{"compound": "GeRh2Ti", "space_group": "I4/mmm, #139", "method": "SevenNet-0 (machine-learned potential)", "volume of the conventional unit cell (Z = 2) [Å³]": 116.4}
{"compound": "Nb4SnTi3", "space_group": "Im-3m, #229", "method": "DFT-PBE", "unit-cell volume (Z = 2) [Å³]": 289.1, "volume per atom [Å³]": 18.07}
{"compound": "ordered ZnGeAs0.5P1.5", "space_group": "C2, #5", "method": "DFT-r2SCAN", "cell volume [Å³]": 328.2, "number of atoms in the cell": 16, "volume per atom [Å³]": 20.51}
{"compound": "BGa3Sb4", "space_group": "P-4m2, #115", "method": "DFT-HSE06", "conventional cell volume (Z = 1) [Å³]": 207.0}
{"compound": "CsCl-type AuMg", "method": "MACE-MPA-0 (machine-learned potential)", "cell volume V (2 atoms) [Å³]": 35.99}
{"compound": "HfTi2Te6", "space_group": "P-31m", "method": "rev-vdW-DF2", "unit-cell volume [Å³]": 259.8, "number of atoms in the cell": 9}
{"compound": "NNiZr3", "space_group": "Cmcm, #63", "method": "r2SCAN+rVV10", "unit cell volume [Å³]": 320.4, "number of formula units Z": 4}
{"compound": "Hg2Pb5S6Se", "space_group": "Imm2, #44", "method": "DFT-HSE06", "volume of the unit cell (Z = 2) [Å³]": 932.9, "volume per atom [Å³]": 33.32}